Calculations on S migration by the interstitial mechanism in TiS [P-6m2] (path: the easiest that leads in all three directions) with r²SCAN on a learned potential's paths yield a migration barrier in all three directions of 2.09 eV.

Calculations on migration of the Ba vacancy in Ba<sub>3</sub>In<sub>2</sub>O<sub>6</sub> [I4/mmm, no. 139] (ion charge: 2, path: the easiest that leads in all three directions) with r²SCAN on a learned potential's paths yield a migration barrier in all three directions of 3.61 eV.